First-principles data

Within PBEsol, a slab model of the (100) surface of TiMn2Ga3 (about 8 Å thick ({110} on the underlying tetragonal axes), with Al for the outermost Ga) is found to have a computed bandgap of 0.0 eV.